Within derived from r2SCAN and from diffusion Monte Carlo on cohesion (with LDA's fixed nodes), O4Y2 (space group C2/m) is found to have a DMC cohesive energy density of 0.512 eV/Å³.